Computed values

Task: estimate the Boltzmann equation in r2SCAN result for tetragonal lithium yttrium fluoride.
Answer: relative coherence contribution to the lattice thermal conductivity at 300 K (BTE, r2SCAN) 8.63 %, ratio of maximum to minimum directional lattice thermal conductivity at 300 K from the Boltzmann transport equation with the r2SCAN functional 1.31, lattice thermal conductivity along the least conductive direction at 300 K (BTE, r2SCAN) 5.18 W m⁻¹ K⁻¹, ⟨Γ/ω⟩ (phonon BTE, r2SCAN, 300 K) 2.08 %, directionally averaged lattice thermal conductivity κ_L at 300 K from the r2SCAN phonon BTE 5.72 W m⁻¹ K⁻¹ and r²SCAN κ_l,avg at T = 300 K and grain size d = 20 nm 2.78 W m⁻¹ K⁻¹
In the lab, it shows a thermal conductivity of 6 W/(m K) (laser rod material).